{"compound": "W₃N₅", "space_group": "C2, no. 5", "method": "r2SCAN meta-GGA", "ΔH_f [eV atom⁻¹]": -0.3}
{"compound": "PtTe₂Br", "space_group": "C2/m, no. 12", "method": "HSE06 hybrid DFT", "calculated minimum direct band gap [eV]": 0.31, "calculated E_g (with SOC) [eV]": 0.09, "calculated E_g^dir (with SOC) [eV]": 0.14}
{"compound": "ScPd₂Cu", "space_group": "Fm3̄m, no. 225", "method": "r2SCAN meta-GGA", "average Bader volume per Sc atom [Å³]": 9.8, "average Bader volume per Pd atom [Å³]": 19.0, "average Bader volume per Cu atom [Å³]": 13.1}
{"compound": "orthorhombic MgTi₂O₅(001)/B3 AlSb(110) interface", "method": "r2SCAN+rVV10", "interface separation energy [J/m2]": 0.72, "minimum distance across the interface d_min [Å]": 1.76, "dipole potential step across the interface [eV]": -0.93}